Calculated properties

Formula  Symmetry  Functional  Remark  Energy of formation [eV/atom]
ordered Cs$_{1.5}$K$_{0.5}$Se  #115  PET-OMAD-S (machine-learned potential)  -  -1.1
Dy1 O1 Sn1  #129  MACE-MPA-0 (machine-learned potential)  not the ground state  -2.3